| Compound | Space group | Method | Average hole effective mass [m_0] |
|---|---|---|---|
| trigonal Pd2HfS6 | P-3m1 | r2SCAN+rVV10, without spin-orbit coupling, averaged at 300 K, over all directions | 1.30 |